[DFT-PBE] Mg₂Cd₂Se₃Te (Pmm2): cell volume V = 239.5 Å³, number of atoms in the cell = 8
[DFT-PBEsol] rock-salt SrO (Fm-3m): cell volume V = 135.3 Å³, number of atoms in the cell = 8
[SevenNet-l3i5 (machine-learned potential)] Rh₃Pb₂S₂ (R3̄m): cell volume V (hexagonal axes) = 413.1 Å³, number of atoms in the cell = 21
[DFT-r2SCAN] Cu₂ZnGeS₄ (Ama2): cell volume V (32 atoms) = 603.6 Å³
[DFT-PBE] HfTa₂N₃ (P3̄m1): cell volume V (Z = 1) = 66.29 Å³
[DFT-r2SCAN] Rh2HgGa (P42/mmc): cell volume V (Z = 4) = 245.4 Å³, volume per atom = 15.34 Å³
[GFN1-xTB (tight binding)] Al₂PAs (Cm): cell volume V = 343.2 Å³, number of atoms in the cell = 16
[PET-MAD-S 1.6 (machine-learned potential)] Zr₃Ru₂Si₄ (C2/m): cell volume V (18 atoms) = 294.5 Å³, volume per atom = 16.36 Å³